DFT results

When indium nitride (P-6m2, hexagonal) is calculated with GFN1-xTB (tight binding), the cell volume (Z = 1) is 30.49 Å³. We ran PBEsol on Mn2Fe4GeGa (Amm2, orthorhombic) and found that its unit cell volume (16 atoms) is 181.6 Å³ and its volume per atom is 11.35 Å³. When Hf3ZrH8 (I4/mmm, tetragonal) is calculated with LDA, the cell volume (24 atoms) is 202.0 Å³ and the volume per atom is 8.416 Å³. When zincblende tin carbide is calculated with r²SCAN, the cell volume V (Z = 4) is 129.5 Å³. We ran r²SCAN on YFeC2 (Cc, monoclinic) and found that its unit cell volume (16 atoms) is 191.6 Å³. When Sn2OF2 (C2/m, monoclinic) is calculated with r2SCAN+rVV10, the volume of the conventional unit cell (Z = 4) is 360.6 Å³. When NiPtO2 (P6_3/mmc, hexagonal) is calculated with r²SCAN, the unit-cell volume (Z = 2) is 85.12 Å³ and the volume per atom is 10.64 Å³. We ran r²SCAN on PaUTi (P-3m1) and found that its cell volume (Z = 2) is 120.2 Å³. When Bi4O4TeSe (Cmmm) is calculated with r²SCAN, the volume of the conventional unit cell is 391.5 Å³ and the number of atoms in the cell is 20. When RbMn4F13 (I-4, tetragonal) is calculated with PBE+U, the unit cell volume is 568.4 Å³ and the number of atoms in the cell is 36. We ran PET-OMAD-S (machine-learned potential) on theta-alumina (C2/m, monoclinic) and found that its volume of the conventional unit cell (Z = 4) is 188.7 Å³ and its volume per atom is 9.437 Å³. When diiron silicide (P6_3/mmc, hexagonal) is calculated with PET-OMat-S (machine-learned potential), the cell volume (6 atoms) is 67.59 Å³. When AuCoO2 (R-3m, rhombohedral) is calculated with SevenNet-l3i5 (machine-learned potential), the volume of the unit cell (hexagonal axes, 12 atoms) is 144.3 Å³. When Pd5AgAs (P4/mmm, tetragonal) is calculated with r²SCAN, the cell volume V is 111.5 Å³ and the number of atoms in the cell is 7. When cadmium metasilicate (C2/m, monoclinic) is calculated with SevenNet-0 (machine-learned potential), the unit cell volume (20 atoms) is 219.4 Å³ and the volume per atom is 10.97 Å³. When InTiF6 (P-1, triclinic) is calculated with r2SCAN+U, the cell volume V is 113.1 Å³, the number of atoms in the cell is 8 and the volume per atom is 14.14 Å³. We ran HSE06+D3 on Cu2ZnTiTe4 (P-42m) and found that its unit cell volume is 203.7 Å³, its number of atoms in the cell is 8 and its volume per atom is 25.46 Å³. We ran r²SCAN on BaPtP (P21/c) and found that its unit cell volume is 302.3 Å³ and its number of atoms in the cell is 12. When La2ZnTiO6 (P21/c) is calculated with r2SCANh, the unit cell volume is 245.8 Å³ and the number of formula units Z is 2. When sodium chloride is calculated with vdW-DF2, the volume of the conventional unit cell (Z = 4) is 182.9 Å³. When Ta5Be12Bi28 (P3m1) is calculated with r²SCAN, the volume of the conventional unit cell is 1200 Å³, the number of formula units Z is 1 and the volume per atom is 26.67 Å³. We ran PBEsol on PbSi3 (Fmm2) and found that its volume of the unit cell is 408.9 Å³ and its number of formula units Z is 4. We ran r2SCAN+SOC on VNbP2 (Pmc2_1, orthorhombic) and found that its unit cell volume (Z = 2) is 119.6 Å³ and its volume per atom is 14.95 Å³. When Pb2Mn3O8 (C2/m) is calculated with r2SCAN+U, the cell volume (Z = 2) is 346.8 Å³. We ran r²SCAN on Ca4PrPd2Cd3 (P4/mmm, tetragonal) and found that its cell volume (10 atoms) is 253.7 Å³. When B1 aluminum nitride is calculated with PBEsol, the cell volume V is 66.11 Å³, the number of formula units Z is 4 and the volume per atom is 8.264 Å³. When Bi2S2Se (Immm, orthorhombic) is calculated with r²SCAN, the unit cell volume (Z = 2) is 301.4 Å³ and the volume per atom is 30.14 Å³. We ran PBE+U on CdCrBO4 (Ccc2, orthorhombic) and found that its conventional cell volume (56 atoms) is 759.9 Å³. When Zr4Ti4ZnAg3 (I4mm, tetragonal) is calculated with HSE06, the conventional cell volume (Z = 2) is 455.4 Å³. We ran r²SCAN on ZrNbCSi (P-3m1, trigonal) and found that its unit cell volume is 120.3 Å³ and its number of formula units Z is 2. When SrTaTe3 (P63/mmc) is calculated with PET-OMat-S (machine-learned potential), the unit cell volume (10 atoms) is 320.2 Å³ and the volume per atom is 32.02 Å³. When GeSiO4 (Cmmm, orthorhombic) is calculated with PBEsol, the volume of the unit cell is 103.5 Å³ and the number of formula units Z is 2.